Computed values

[PET-OMat-S (machine-learned potential)] Nb2WMo (P2/m, no. 10): volume of the unit cell = 67.99 Å³, number of formula units Z = 1
[LDA] ZrTa2TiSi4 (Pmm2, no. 25): volume of the unit cell (8 atoms) = 123.7 Å³
[MACE-MPA-0 (machine-learned potential)] Na2CdSiO4 (C2221): volume of the unit cell = 473.6 Å³, number of formula units Z = 4
[HSE] Ag2SnGeSi2P6 (P1, no. 1): volume of the unit cell = 251.9 Å³, number of formula units Z = 1, volume per atom = 20.99 Å³
[PET-MAD-S 1.6 (machine-learned potential)] ordered InTe0.5S0.5 (Ima2, no. 46): volume of the unit cell = 479.6 Å³, number of atoms in the cell = 16
[r2SCAN+rVV10] In15GaS16 (Pm, no. 6): volume of the unit cell = 753.9 Å³, number of formula units Z = 1
[r²SCAN] V6PtZn (Pm-3, no. 200): volume of the unit cell (Z = 1) = 108.9 Å³
[GGA-PBEsol] TaMo4 (I4/mmm, no. 139) (remark: doubtful: it relaxed to a cell whose proportions differ from the given one's by over 8%): volume of the unit cell = 157.5 Å³, number of atoms in the cell = 10
[r²SCAN] TiTaNbN3 (C2/m, no. 12): volume of the unit cell = 247.9 Å³, number of atoms in the cell = 24
[r²SCAN] ytterbium dodecaboride (Fm-3m, no. 225): volume of the unit cell (52 atoms) = 416.0 Å³
[PET-OMat-S (machine-learned potential)] Ta2NbGe4Si2 (C222, no. 21): volume of the unit cell (Z = 2) = 285.8 Å³, volume per atom = 15.88 Å³
[HSE06+D3] ordered Hg0.2Zn0.8Te (R3m, no. 160): volume of the unit cell (hexagonal axes, 30 atoms) = 861.6 Å³
[GGA-PBEsol] molybdenum tetraboride (Immm, no. 71): volume of the unit cell = 83.73 Å³, number of formula units Z = 2
[GGA-PBEsol] Sn3SSe2 (C2/c, no. 15): volume of the unit cell = 609.6 Å³, number of formula units Z = 4, volume per atom = 25.40 Å³
[r²SCAN] Fe5Sn3 (P63/mcm): volume of the unit cell = 266.4 Å³, number of formula units Z = 2, volume per atom = 16.65 Å³
[LDA] MoW2Sn6 (C222, no. 21): volume of the unit cell = 337.2 Å³, number of atoms in the cell = 18